tetragonal Sr3GeO5 (space group I4cm)
functional: r2SCAN+rVV10
total spin moment per formula unit: 0.00 μB

monoclinic Si2P4O3F2 (space group C2)
functional: r2SCAN+rVV10
total spin moment per formula unit: 0.00 μB

orthorhombic Cu2SiSe2S (space group Cmc21)
functional: r²SCAN
total spin moment per formula unit: 0.00 μB

Ta4CoC2 (space group Cmcm)
functional: r²SCAN
total spin moment per formula unit: 0.00 μB

triclinic C14H10Br4FeS9 (space group P-1)
functional: r2SCAN+D3(BJ)
remark: another spin order may be lower
total spin moment per formula unit: 5.00 μB

tetragonal TlPb3BiO5 (space group P4/nmm)
functional: r2SCAN+rVV10
total spin moment per formula unit: 0.00 μB

Cs2RbFeCl6 (space group Fm-3m)
functional: r2SCAN+U+rVV10
total spin moment per formula unit: 0.00 μB

trigonal Tl23Hg(P2O7)6 (space group P3)
functional: r²SCAN
total spin moment per formula unit: 0.00 μB

Nb4Ge3 (space group P-31m)
functional: r²SCAN
total spin moment per formula unit: 0.00 μB

Sr16Y7ScTa8O48 (space group I4/m)
functional: r²SCAN
total spin moment per formula unit: 0.00 μB

hexagonal LuRh5 (space group P6/mmm)
functional: r²SCAN
total spin moment per formula unit: 0.00 μB

cubic YPd2Al (space group Fm-3m)
functional: r²SCAN
total spin moment per formula unit: 0.00 μB

GdCrO3 (space group Pnma)
functional: GGA-PBEsol
remark: not the ground state
total spin moment per formula unit: 10.0 μB

trigonal LiSrPuBr6 (space group P-31c)
functional: r2SCAN+U
total spin moment per formula unit: 5.00 μB

rhombohedral ReF6 (space group R-3)
functional: HSE06+D3(BJ)
remark: another spin order may be lower
total spin moment per formula unit: 1.00 μB

CaLi9Co2 (space group P6/mmm)
functional: GGA-PBE
remark: another spin order may be lower
total spin moment per formula unit: 2.96 μB

cubic Be4MoO7 (space group F-43m)
functional: r²SCAN
total spin moment per formula unit: 0.00 μB

tetragonal MgCoZn2 (space group I4/mmm)
functional: r²SCAN
total spin moment per formula unit: 1.11 μB

cubic Ti3TaC4 (space group Pm-3m)
functional: r²SCAN
total spin moment per formula unit: 0.00 μB

Au3RuF7 (space group Imm2)
functional: HSE
remark: another spin order may be lower
total spin moment per formula unit: 2.11 μB

EuCu2Sb2 (space group P4/nmm)
functional: r²SCAN
total spin moment per formula unit: 0.00 μB

tetragonal Ca4MgSe5 (space group I4/m)
functional: r²SCAN
total spin moment per formula unit: 0.00 μB

monoclinic C2SCl4 (space group C2)
functional: r2SCAN+rVV10
total spin moment per formula unit: 0.00 μB

Zr16Al4C13S7 (space group P3m1)
functional: r²SCAN
total spin moment per formula unit: 0.00 μB